M-Nb2O5 (I4/mmm), +2% uniaxial strain along [110]; HSE06; calculated energy band gap 3.27 eV [measured: unstrained Nb2O5 (amorphous): band gap 3.4 eV]
cubic BAs (F4̄3m, #216); r²SCAN's bands fitted to HSE06's (with spin-orbit coupling); band-gap energy of the bands employed, from HSE06 with spin-orbit coupling (SOC) 1.76 eV
scandium ruthenium telluride (Sc₄RuTe) (P2₁/m, #11); r2SCAN; volume per atom 22.1 A^3/atom
InSiSe3 (P-31m), at 600 K; r²SCAN+rVV10; median velocity of phonons carrying heat along the worst-conducting direction 1.5 km s⁻¹; median phonon lifetime (heat-carrying modes, minimum-κ direction) 31 ps
Cs₂MnP₄O₁₂ (P2₁/c, #14); r²SCAN+U; oxygen 2p occupation number per atom 5.0; DOS-weighted average of E − E_VBM over occupied O 2p states -3.89 eV
yttrium scandium iron silicide (YScFe₂Si₂) (P4/nmm, #129), double counting: fixed, bands: r2scan, kelvin: 600; r²SCAN+DMFT at 600 K with a fixed double counting, paramagnetic; energy gap from paramagnetic DMFT 0.0 eV; maximum persistent local magnetic moment along one axis in the paramagnetic state (DMFT) 1.10 μ_B; largest equal-time local moment along one axis in DMFT 2.02 μ_B
amorphous Al36La32Si32 oxynitride with 32% N; r2SCAN (remark: a learned potential made the glass); static k value 14.438
Ag₂SO₄ (I4̄2m, #121), holes; HSE06 + SOC; thermopower at 900 K for a doping level of 1e+18 cm⁻³ 651 μV/K; thermopower at 900 K for a doping level of 1e+19 cm⁻³ 454 μV/K; thermopower at 900 K for a doping level of 1e+20 cm⁻³ 260 μV/K; thermopower at 900 K for a doping level of 1e+21 cm⁻³ 102 μV/K